r2SCAN meta-GGA run on AlGaTi4C3 (space group P2/m, no. 10) finished: unit cell volume = 223.0 Å³, number of formula units Z = 2
r2SCAN meta-GGA run on Zr6Rh7Al16 (space group Fm-3m) finished: cell volume V = 1849 Å³, number of atoms in the cell = 116
r2SCAN meta-GGA run on Sn2Ca4Se5S (space group C2, no. 5) finished: unit-cell volume (24 atoms) = 631.2 Å³
GFN1-xTB (tight binding) run on W3MoSe8 (space group Pmm2) finished: unit cell volume (12 atoms) = 228.5 Å³
r2SCAN meta-GGA run on InCu3S4 (space group I-42m, no. 121) finished: unit cell volume = 306.2 Å³, number of atoms in the cell = 16
LAK run on Hf2CSb (space group R-3m, no. 166) finished: cell volume (hexagonal axes, Z = 3) = 215.9 Å³
DFT (PBE) run on NaLi2F3 (space group I4/mmm) finished: unit cell volume = 122.2 Å³, number of atoms in the cell = 12, volume per atom = 10.19 Å³
DFT (PBEsol) run on Zn4AuPd3 (space group P4/mmm, no. 123) finished: cell volume V (Z = 1) = 113.0 Å³, volume per atom = 14.12 Å³
DFT (PBEsol) run on Pt8B3C (space group P4/mmm, no. 123) finished: unit cell volume = 153.0 Å³, number of atoms in the cell = 12, volume per atom = 12.75 Å³
DFT (PBEsol) run on LiLa2AgO2Se2 (space group P-4m2) finished: unit cell volume (Z = 1) = 150.3 Å³
DFT (PBEsol) run on ZnCdNi2Se4 (space group I-42m, no. 121) finished: unit cell volume = 340.5 Å³, number of formula units Z = 2
DFT (PBEsol) run on Ga2ZnHf (space group C2/m, no. 12) finished: cell volume V (8 atoms) = 127.3 Å³, volume per atom = 15.91 Å³